DFT results

When hole transport in monoclinic AlGa2InS6 [C2/c] is calculated with r2SCAN+SOC, the Seebeck coefficient at 900 K and a carrier concentration of 1e+18 cm⁻³ is 764 μV K⁻¹, the Seebeck coefficient at 900 K and a carrier concentration of 1e+19 cm⁻³ is 566 μV K⁻¹, the Seebeck coefficient at 900 K and a carrier concentration of 1e+20 cm⁻³ is 367 μV K⁻¹ and the Seebeck coefficient at 900 K and a carrier concentration of 1e+21 cm⁻³ is 168 μV K⁻¹.

When electrons as charge carriers in hexagonal PbAgNd [P63mc] is calculated with HSE06, the Seebeck coefficient at 900 K and a carrier concentration of 1e+18 cm⁻³ is -29 μV K⁻¹, the Seebeck coefficient at 900 K and a carrier concentration of 1e+19 cm⁻³ is -29 μV K⁻¹, the Seebeck coefficient at 900 K and a carrier concentration of 1e+20 cm⁻³ is -33 μV K⁻¹ and the Seebeck coefficient at 900 K and a carrier concentration of 1e+21 cm⁻³ is -42 μV K⁻¹.

When electrons in TiGeO4 [Cmmm] is calculated with HSE06+SOC, the Seebeck coefficient at 900 K and a carrier concentration of 1e+18 cm⁻³ is -598 μV K⁻¹, the Seebeck coefficient at 900 K and a carrier concentration of 1e+19 cm⁻³ is -401 μV K⁻¹, the Seebeck coefficient at 900 K and a carrier concentration of 1e+20 cm⁻³ is -215 μV K⁻¹ and the Seebeck coefficient at 900 K and a carrier concentration of 1e+21 cm⁻³ is -93 μV K⁻¹.

When holes in beta-Li2TiO3 [C2/c] is calculated with HSE06+SOC, the Seebeck coefficient at 900 K and a carrier concentration of 1e+18 cm⁻³ is 840 μV K⁻¹, the Seebeck coefficient at 900 K and a carrier concentration of 1e+19 cm⁻³ is 642 μV K⁻¹, the Seebeck coefficient at 900 K and a carrier concentration of 1e+20 cm⁻³ is 444 μV K⁻¹ and the Seebeck coefficient at 900 K and a carrier concentration of 1e+21 cm⁻³ is 250 μV K⁻¹.

We ran HSE06+SOC on holes in SrZnBi2 [I4/mmm] and found that its Seebeck coefficient at 900 K and a carrier concentration of 1e+18 cm⁻³ is -43 μV K⁻¹, its Seebeck coefficient at 900 K and a carrier concentration of 1e+19 cm⁻³ is -42 μV K⁻¹, its Seebeck coefficient at 900 K and a carrier concentration of 1e+20 cm⁻³ is -31 μV K⁻¹ and its Seebeck coefficient at 900 K and a carrier concentration of 1e+21 cm⁻³ is 38 μV K⁻¹.

We ran r2SCAN+SOC on electrons in Li2ZnSnS4 [Pc] and found that its Seebeck coefficient at 900 K and a carrier concentration of 1e+18 cm⁻³ is -633 μV K⁻¹, its Seebeck coefficient at 900 K and a carrier concentration of 1e+19 cm⁻³ is -437 μV K⁻¹, its Seebeck coefficient at 900 K and a carrier concentration of 1e+20 cm⁻³ is -258 μV K⁻¹ and its Seebeck coefficient at 900 K and a carrier concentration of 1e+21 cm⁻³ is -126 μV K⁻¹.

When electrons as charge carriers in orthorhombic cesium cyclopentadienide (C5H5Cs) [Pnma] is calculated with r2SCAN+SOC, the Seebeck coefficient at 900 K and a carrier concentration of 1e+18 cm⁻³ is -721 μV K⁻¹, the Seebeck coefficient at 900 K and a carrier concentration of 1e+19 cm⁻³ is -523 μV K⁻¹, the Seebeck coefficient at 900 K and a carrier concentration of 1e+20 cm⁻³ is -326 μV K⁻¹ and the Seebeck coefficient at 900 K and a carrier concentration of 1e+21 cm⁻³ is -142 μV K⁻¹.

We ran r2SCAN+SOC on hole transport in monoclinic ScSe2 [C2/m] (remark: The undoped crystal's own electrons and holes change the coefficient by 10 μV/K or more up to 10¹⁸ per cm³ at 900 K, and the second set's often at heavier doping and lower temperature too. Those values hang on the gap, and on giving electrons and holes the same relaxation time. r2SCAN usually makes a gap too narrow. HSE06 gives these bands a gap of 1.90 eV) and found that its Seebeck coefficient at 900 K and a carrier concentration of 1e+18 cm⁻³ is 744 μV K⁻¹, its Seebeck coefficient at 900 K and a carrier concentration of 1e+19 cm⁻³ is 563 μV K⁻¹, its Seebeck coefficient at 900 K and a carrier concentration of 1e+20 cm⁻³ is 366 μV K⁻¹ and its Seebeck coefficient at 900 K and a carrier concentration of 1e+21 cm⁻³ is 178 μV K⁻¹.

We ran r2SCAN+SOC on hole transport in monoclinic MgY2F8 [C2/m] (remark: The holes are so heavy that they may hop rather than move in bands, which the calculation assumes) and found that its Seebeck coefficient at 900 K and a carrier concentration of 1e+18 cm⁻³ is 875 μV K⁻¹, its Seebeck coefficient at 900 K and a carrier concentration of 1e+19 cm⁻³ is 677 μV K⁻¹, its Seebeck coefficient at 900 K and a carrier concentration of 1e+20 cm⁻³ is 478 μV K⁻¹ and its Seebeck coefficient at 900 K and a carrier concentration of 1e+21 cm⁻³ is 279 μV K⁻¹.

We ran HSE06+SOC on holes in zinc-blende GaN [F-43m] and found that its Seebeck coefficient at 900 K and a carrier concentration of 1e+18 cm⁻³ is 766 μV K⁻¹, its Seebeck coefficient at 900 K and a carrier concentration of 1e+19 cm⁻³ is 568 μV K⁻¹, its Seebeck coefficient at 900 K and a carrier concentration of 1e+20 cm⁻³ is 370 μV K⁻¹ and its Seebeck coefficient at 900 K and a carrier concentration of 1e+21 cm⁻³ is 182 μV K⁻¹.

When electrons in Sr2ZnO3 [Pnma] is calculated with HSE06+SOC, the Seebeck coefficient at 900 K and a carrier concentration of 1e+18 cm⁻³ is -500 μV K⁻¹, the Seebeck coefficient at 900 K and a carrier concentration of 1e+19 cm⁻³ is -304 μV K⁻¹ and the Seebeck coefficient at 900 K and a carrier concentration of 1e+20 cm⁻³ is -129 μV K⁻¹.

When electrons in ThCN [C2/m] is calculated with HSE06+SOC, the Seebeck coefficient at 900 K and a carrier concentration of 1e+18 cm⁻³ is -748 μV K⁻¹, the Seebeck coefficient at 900 K and a carrier concentration of 1e+19 cm⁻³ is -550 μV K⁻¹, the Seebeck coefficient at 900 K and a carrier concentration of 1e+20 cm⁻³ is -352 μV K⁻¹ and the Seebeck coefficient at 900 K and a carrier concentration of 1e+21 cm⁻³ is -155 μV K⁻¹.

We ran r2SCAN+SOC on electrons as charge carriers in tetragonal HgMgS2 [P-4m2] and found that its Seebeck coefficient at 900 K and a carrier concentration of 1e+18 cm⁻³ is -430 μV K⁻¹, its Seebeck coefficient at 900 K and a carrier concentration of 1e+19 cm⁻³ is -238 μV K⁻¹ and its Seebeck coefficient at 900 K and a carrier concentration of 1e+20 cm⁻³ is -89 μV K⁻¹.

When electrons as charge carriers in rhombohedral barium metasilicate (BaSiO3) [R-3m] is calculated with r2SCAN+SOC, the Seebeck coefficient at 900 K and a carrier concentration of 1e+18 cm⁻³ is -539 μV K⁻¹, the Seebeck coefficient at 900 K and a carrier concentration of 1e+19 cm⁻³ is -342 μV K⁻¹ and the Seebeck coefficient at 900 K and a carrier concentration of 1e+20 cm⁻³ is -162 μV K⁻¹.

We ran r2SCAN+SOC on hole transport in orthorhombic PtBa2H6 [Cmce] and found that its Seebeck coefficient at 900 K and a carrier concentration of 1e+18 cm⁻³ is 785 μV K⁻¹, its Seebeck coefficient at 900 K and a carrier concentration of 1e+19 cm⁻³ is 586 μV K⁻¹, its Seebeck coefficient at 900 K and a carrier concentration of 1e+20 cm⁻³ is 387 μV K⁻¹ and its Seebeck coefficient at 900 K and a carrier concentration of 1e+21 cm⁻³ is 182 μV K⁻¹.

We ran r2SCAN+SOC on electrons as charge carriers in rhombohedral Mo2PbTl2O8 [R-3m] and found that its Seebeck coefficient at 900 K and a carrier concentration of 1e+18 cm⁻³ is -708 μV K⁻¹, its Seebeck coefficient at 900 K and a carrier concentration of 1e+19 cm⁻³ is -509 μV K⁻¹, its Seebeck coefficient at 900 K and a carrier concentration of 1e+20 cm⁻³ is -311 μV K⁻¹ and its Seebeck coefficient at 900 K and a carrier concentration of 1e+21 cm⁻³ is -116 μV K⁻¹.

When holes in SrHgO2 [R-3m] is calculated with HSE06+SOC, the Seebeck coefficient at 900 K and a carrier concentration of 1e+18 cm⁻³ is 824 μV K⁻¹, the Seebeck coefficient at 900 K and a carrier concentration of 1e+19 cm⁻³ is 626 μV K⁻¹, the Seebeck coefficient at 900 K and a carrier concentration of 1e+20 cm⁻³ is 430 μV K⁻¹ and the Seebeck coefficient at 900 K and a carrier concentration of 1e+21 cm⁻³ is 247 μV K⁻¹.

We ran r2SCAN+SOC on electrons as charge carriers in monoclinic YBaF5 [C2/c] and found that its Seebeck coefficient at 900 K and a carrier concentration of 1e+18 cm⁻³ is -806 μV K⁻¹, its Seebeck coefficient at 900 K and a carrier concentration of 1e+19 cm⁻³ is -607 μV K⁻¹, its Seebeck coefficient at 900 K and a carrier concentration of 1e+20 cm⁻³ is -409 μV K⁻¹ and its Seebeck coefficient at 900 K and a carrier concentration of 1e+21 cm⁻³ is -209 μV K⁻¹.

When electrons as charge carriers in hexagonal KAs4O6Br [P6/mmm] is calculated with r2SCAN+SOC, the Seebeck coefficient at 900 K and a carrier concentration of 1e+18 cm⁻³ is -759 μV K⁻¹, the Seebeck coefficient at 900 K and a carrier concentration of 1e+19 cm⁻³ is -561 μV K⁻¹, the Seebeck coefficient at 900 K and a carrier concentration of 1e+20 cm⁻³ is -364 μV K⁻¹ and the Seebeck coefficient at 900 K and a carrier concentration of 1e+21 cm⁻³ is -176 μV K⁻¹.

When hole transport in rhombohedral silver tantalate (AgTaO3) [R-3c] is calculated with HSE06+SOC, the Seebeck coefficient at 900 K and a carrier concentration of 1e+18 cm⁻³ is 898 μV K⁻¹, the Seebeck coefficient at 900 K and a carrier concentration of 1e+19 cm⁻³ is 700 μV K⁻¹, the Seebeck coefficient at 900 K and a carrier concentration of 1e+20 cm⁻³ is 501 μV K⁻¹ and the Seebeck coefficient at 900 K and a carrier concentration of 1e+21 cm⁻³ is 304 μV K⁻¹.

When electrons in BaCa2As2 [P-3m1] is calculated with r2SCAN+SOC, the Seebeck coefficient at 900 K and a carrier concentration of 1e+18 cm⁻³ is -676 μV K⁻¹, the Seebeck coefficient at 900 K and a carrier concentration of 1e+19 cm⁻³ is -478 μV K⁻¹, the Seebeck coefficient at 900 K and a carrier concentration of 1e+20 cm⁻³ is -283 μV K⁻¹ and the Seebeck coefficient at 900 K and a carrier concentration of 1e+21 cm⁻³ is -111 μV K⁻¹.

We ran r2SCAN+SOC on electrons as charge carriers in zincblende magnesium selenide and found that its Seebeck coefficient at 900 K and a carrier concentration of 1e+18 cm⁻³ is -447 μV K⁻¹, its Seebeck coefficient at 900 K and a carrier concentration of 1e+19 cm⁻³ is -255 μV K⁻¹ and its Seebeck coefficient at 900 K and a carrier concentration of 1e+20 cm⁻³ is -112 μV K⁻¹.

When hole transport in monoclinic GaInF4 [C2/c] is calculated with HSE06+SOC, the Seebeck coefficient at 900 K and a carrier concentration of 1e+18 cm⁻³ is 671 μV K⁻¹, the Seebeck coefficient at 900 K and a carrier concentration of 1e+19 cm⁻³ is 473 μV K⁻¹, the Seebeck coefficient at 900 K and a carrier concentration of 1e+20 cm⁻³ is 276 μV K⁻¹ and the Seebeck coefficient at 900 K and a carrier concentration of 1e+21 cm⁻³ is 92 μV K⁻¹.

We ran r2SCAN+SOC on electrons as charge carriers in monoclinic MgNa2Si5O12 [P2/c] and found that its Seebeck coefficient at 900 K and a carrier concentration of 1e+18 cm⁻³ is -533 μV K⁻¹, its Seebeck coefficient at 900 K and a carrier concentration of 1e+19 cm⁻³ is -336 μV K⁻¹ and its Seebeck coefficient at 900 K and a carrier concentration of 1e+20 cm⁻³ is -155 μV K⁻¹.

When hole transport in monoclinic silicon pyrophosphate is calculated with HSE06+SOC (remark: The holes are so heavy that they may hop rather than move in bands, which the calculation assumes), the Seebeck coefficient at 900 K and a carrier concentration of 1e+18 cm⁻³ is 841 μV K⁻¹, the Seebeck coefficient at 900 K and a carrier concentration of 1e+19 cm⁻³ is 642 μV K⁻¹, the Seebeck coefficient at 900 K and a carrier concentration of 1e+20 cm⁻³ is 444 μV K⁻¹ and the Seebeck coefficient at 900 K and a carrier concentration of 1e+21 cm⁻³ is 247 μV K⁻¹.

We ran HSE06+SOC on electrons as charge carriers in rhombohedral ZrBa4O6 [R-3c] (remark: The electrons are so heavy that they may hop rather than move in bands, which the calculation assumes) and found that its Seebeck coefficient at 900 K and a carrier concentration of 1e+18 cm⁻³ is -812 μV K⁻¹, its Seebeck coefficient at 900 K and a carrier concentration of 1e+19 cm⁻³ is -614 μV K⁻¹, its Seebeck coefficient at 900 K and a carrier concentration of 1e+20 cm⁻³ is -415 μV K⁻¹ and its Seebeck coefficient at 900 K and a carrier concentration of 1e+21 cm⁻³ is -213 μV K⁻¹.

When electrons as charge carriers in orthorhombic Ag2BaGeSe4 [I222] is calculated with r2SCAN+SOC (remark: The undoped crystal's own electrons and holes change the coefficient by 10 μV/K or more up to 10¹⁸ per cm³ at 600 K and up to 10¹⁹ at 900 K, and the second set's often at heavier doping and lower temperature too. Those values hang on the gap, and on giving electrons and holes the same relaxation time. r2SCAN usually makes a gap too narrow. HSE06 gives these bands a gap of 0.93 eV), the Seebeck coefficient at 900 K and a carrier concentration of 1e+18 cm⁻³ is -63 μV K⁻¹, the Seebeck coefficient at 900 K and a carrier concentration of 1e+19 cm⁻³ is -306 μV K⁻¹, the Seebeck coefficient at 900 K and a carrier concentration of 1e+20 cm⁻³ is -193 μV K⁻¹ and the Seebeck coefficient at 900 K and a carrier concentration of 1e+21 cm⁻³ is -81 μV K⁻¹.

When electrons as charge carriers in triclinic NbSbF10 [P-1] is calculated with HSE06+SOC (remark: The electrons are so heavy that they may hop rather than move in bands, which the calculation assumes), the Seebeck coefficient at 900 K and a carrier concentration of 1e+18 cm⁻³ is -798 μV K⁻¹, the Seebeck coefficient at 900 K and a carrier concentration of 1e+19 cm⁻³ is -599 μV K⁻¹, the Seebeck coefficient at 900 K and a carrier concentration of 1e+20 cm⁻³ is -400 μV K⁻¹ and the Seebeck coefficient at 900 K and a carrier concentration of 1e+21 cm⁻³ is -196 μV K⁻¹.

When holes in HgGa2Se2 [R-3m] is calculated with r2SCAN+SOC, the Seebeck coefficient at 900 K and a carrier concentration of 1e+18 cm⁻³ is 616 μV K⁻¹, the Seebeck coefficient at 900 K and a carrier concentration of 1e+19 cm⁻³ is 418 μV K⁻¹, the Seebeck coefficient at 900 K and a carrier concentration of 1e+20 cm⁻³ is 228 μV K⁻¹ and the Seebeck coefficient at 900 K and a carrier concentration of 1e+21 cm⁻³ is 96 μV K⁻¹.

We ran r2SCAN+SOC on hole transport in trigonal PtSeS [P3m1] (remark: The undoped crystal's own electrons and holes change the coefficient by 10 μV/K or more up to 10¹⁸ per cm³ at 300 K, up to 10¹⁹ at 600 K and up to 10²⁰ at 900 K, and the second set's often at heavier doping and lower temperature too. Those values, of which some even have their sign reversed, hang on the gap, and on giving electrons and holes the same relaxation time. r2SCAN usually makes a gap too narrow. HSE06 gives these bands a gap of 0.58 eV) and found that its Seebeck coefficient at 900 K and a carrier concentration of 1e+18 cm⁻³ is -108 μV K⁻¹, its Seebeck coefficient at 900 K and a carrier concentration of 1e+19 cm⁻³ is -71 μV K⁻¹, its Seebeck coefficient at 900 K and a carrier concentration of 1e+20 cm⁻³ is 172 μV K⁻¹ and its Seebeck coefficient at 900 K and a carrier concentration of 1e+21 cm⁻³ is 124 μV K⁻¹.

We ran r2SCAN+SOC on hole transport in monoclinic La2N2Se [C2/c] (remark: The undoped crystal's own electrons and holes change the coefficient by 10 μV/K or more up to 10¹⁹ per cm³ at 900 K, and the second set's often at heavier doping and lower temperature too. Those values hang on the gap, and on giving electrons and holes the same relaxation time. r2SCAN usually makes a gap too narrow. HSE06 gives these bands a gap of 1.28 eV) and found that its Seebeck coefficient at 900 K and a carrier concentration of 1e+18 cm⁻³ is 281 μV K⁻¹, its Seebeck coefficient at 900 K and a carrier concentration of 1e+19 cm⁻³ is 518 μV K⁻¹, its Seebeck coefficient at 900 K and a carrier concentration of 1e+20 cm⁻³ is 342 μV K⁻¹ and its Seebeck coefficient at 900 K and a carrier concentration of 1e+21 cm⁻³ is 152 μV K⁻¹.

We ran HSE06+SOC on holes in CdInPSe [R3m] and found that its Seebeck coefficient at 900 K and a carrier concentration of 1e+18 cm⁻³ is 670 μV K⁻¹, its Seebeck coefficient at 900 K and a carrier concentration of 1e+19 cm⁻³ is 473 μV K⁻¹, its Seebeck coefficient at 900 K and a carrier concentration of 1e+20 cm⁻³ is 283 μV K⁻¹ and its Seebeck coefficient at 900 K and a carrier concentration of 1e+21 cm⁻³ is 127 μV K⁻¹.